- B<sub>4</sub>N<sub>2</sub>PAs (P3m1), sheared by +2.25% between the [11-20] and [0001] axes: DFT (PBEsol) N(E) within ~0.2 eV of E<sub>F</sub> 0.086 states/eV per atom, E(ε) − E(0) 2.087 meV atom⁻¹, stress in shear 3.250 GPa
- NaCu<sub>2</sub>LaAs<sub>2</sub> (P-3m1), at the lattice parameters of NaCu<sub>2</sub>LaP<sub>2</sub>: TM N(E) within ~0.2 eV of E<sub>F</sub> 0.160 states/eV per atom
- AlCu (P6/mmm), -1.2% uniaxial deformation along [1-100]: r2SCAN meta-GGA N(E) within ~0.2 eV of E<sub>F</sub> 0.285 states/eV per atom, E(ε) − E(0) 0.805 meV atom⁻¹, uniaxial stress (+ tensile, − compressive) -1.481 GPa
- Sc<sub>4</sub>S<sub>3</sub> (R-3m): rVV10 N(E) within ~0.2 eV of E<sub>F</sub> 0.622 states/eV per atom
- BaIr<sub>2</sub>Cu (R3m): HSE06 hybrid DFT N(E) within ~0.2 eV of E<sub>F</sub> 0.741 states/eV per atom, avg. Fermi velocity v<sub>F</sub> 3.202 10⁵ m/s
- Ag<sub>4</sub>Au<sub>5</sub>Zn (P2/m), +0.5% uniaxial deformation along [100]: WC N(E) within ~0.2 eV of E<sub>F</sub> 0.271 states/eV per atom
- MgSn<sub>5</sub> (P-62m): DFT (PBEsol) N(E) within ~0.2 eV of E<sub>F</sub> 0.494 states/eV per atom
- Mn (R-3m): rev-vdW-DF2 N(E) within ~0.2 eV of E<sub>F</sub> 1.442 states/eV per atom, avg. Fermi velocity v<sub>F</sub> 2.899 10⁵ m/s